Crystal & Symmetry & Theory & Result \\
\hline
wurtzite indium nitride & - & PET-OMAD-S (machine-learned potential) & volume of the conventional unit cell (Z = 2) 62.12 Å³; volume per atom 15.53 Å³ \\
Bi$_4$HgZnRb$_4$Cs$_4$ & C2/m & r²SCAN+D3(BJ) & volume of the conventional unit cell (28 atoms) 1477 Å³; volume per atom 52.76 Å³ \\
Mo$_4$STe$_7$ & P3m1 & rVV10 & volume of the conventional unit cell 305.3 Å³; number of formula units Z 1 \\
L12 Mn$_3$Sb & Pm$\bar{3}$m & r²SCAN & volume of the conventional unit cell 65.36 Å³; number of atoms in the cell 4; volume per atom 16.34 Å³ \\
Ir2MnAl & P4/mmm & HSE03 & volume of the conventional unit cell 55.53 Å³; number of atoms in the cell 4 \\
magnesium mercury telluride Mg$_3$HgTe$_4$ & P$\bar{4}$3m & r²SCAN & volume of the conventional unit cell 273.6 Å³; number of formula units Z 1 \\
YScGaN3 & Cm & GGA-PBEsol & volume of the conventional unit cell 284.2 Å³; number of formula units Z 4 \\
PdICl & P2$_1$/c & r²SCAN+rVV10 & volume of the conventional unit cell 324.8 Å³; number of atoms in the cell 12; volume per atom 27.07 Å³ \\
scandium indium aluminum nitride Sc$_3$InAlN$_5$ & Cm & r²SCAN & volume of the conventional unit cell (20 atoms) 222.6 Å³ \\
C$_8$H$_{24}$Al$_2$N$_2$ & P2$_1$/c & vdW-DF3-opt1 & volume of the conventional unit cell 615.1 Å³; number of atoms in the cell 72 \\
intermetallic VMo$_3$ & Immm & r²SCAN & volume of the conventional unit cell (8 atoms) 120.0 Å³ \\
Cu3Au-type Cu$_3$Pd & - & PET-OMat-S (machine-learned potential) & volume of the conventional unit cell (4 atoms) 51.07 Å³ \\
Bi12GeO20 & I23 & AM05 & volume of the conventional unit cell 1055 Å³; number of formula units Z 2 \\
NbGeO4 & I-4 & MACE-MPA-0 (machine-learned potential) & volume of the conventional unit cell 264.1 Å³; number of formula units Z 2 \\
β-beryllium oxide & - & Tersoff (force field) & volume of the conventional unit cell 63.48 Å³; number of formula units Z 4; volume per atom 7.935 Å³ \\
yttrium bismuth gallium oxide Y$_2$BiGaO$_5$ & P$\bar{6}$m2 & r²SCAN & volume of the conventional unit cell (9 atoms) 135.3 Å³; volume per atom 15.03 Å³ \\
MgCdSn2P4 & I-4 & r²SCAN & volume of the conventional unit cell (16 atoms) 404.1 Å³ \\
yttria & R$\bar{3}$c & SevenNet-0 (machine-learned potential) & volume of the conventional unit cell (hexagonal axes) 448.6 Å³; number of formula units Z 6 \\
RuOCl$_4$ & I4 & optB86b-vdW & volume of the conventional unit cell 282.7 Å³; number of formula units Z 2; volume per atom 23.56 Å³ \\
Sr3Mo2Al3 & Pmm2 & r²SCAN & volume of the conventional unit cell 1937 Å³; number of atoms in the cell 64 \\
Li2NiMn3O8 & P4332 & r²SCAN+U & volume of the conventional unit cell 545.4 Å³; number of atoms in the cell 56; volume per atom 9.740 Å³ \\
beta-AlPt & - & MACE-MPA-0 (machine-learned potential) & volume of the conventional unit cell 29.16 Å³; number of atoms in the cell 2 \\
zinc hafnium nitride ZnHfN$_2$ & Fdd2 & r²SCAN & volume of the conventional unit cell (32 atoms) 429.6 Å³ \\
titanium vanadium nitride Ti$_4$VN$_4$ & I4/m & r²SCAN+rVV10 & volume of the conventional unit cell (Z = 2) 181.9 Å³; volume per atom 10.11 Å³ \\
intermetallic Sc$_4$Ir$_3$Sn & P4/mmm & r²SCAN & volume of the conventional unit cell (Z = 1) 143.2 Å³ \\
magnesium cobalt oxide Mg$_{31}$CoO$_{32}$ & R$\bar{3}$m & r²SCAN+U & volume of the conventional unit cell (hexagonal axes, Z = 3) 1786 Å³ \\
gadolinium ruthenium silicide GdRu$_2$Si$_2$ & I4/mmm & PET-OMat-S (machine-learned potential) & volume of the conventional unit cell 169.7 Å³; number of formula units Z 2 \\
NaSbTe$_2$ & Fd$\bar{3}$m & r²SCAN+rVV10 & volume of the conventional unit cell (64 atoms) 1980 Å³ \\
scandium niobium nitride ScNbN$_2$ & I4$_1$/amd & r²SCAN & volume of the conventional unit cell (16 atoms) 173.8 Å³ \\
intermetallic SrMg$_4$Ag$_2$ & P4$_2$/mnm & r²SCAN & volume of the conventional unit cell 333.2 Å³; number of atoms in the cell 14 \\
intermetallic Sc$_5$Ga$_3$ & P6$_3$/mcm & AM05 & volume of the conventional unit cell (16 atoms) 326.4 Å³ \\
RbAcSeS & R3m & r²SCAN+rVV10 & volume of the conventional unit cell (hexagonal axes) 413.6 Å³; number of formula units Z 3 \\